* α-Ba2ZrF8: HSE calculated band gap 8.47 eV
* NbIrZn (space group P-6m2): GGA-PBEsol calculated band gap 0.00 eV
* Cd2Pb3Sn3S8 (space group Pmm2): HSE calculated band gap 0.17 eV
* POF3 (space group P-3m1): HSE calculated band gap 8.04 eV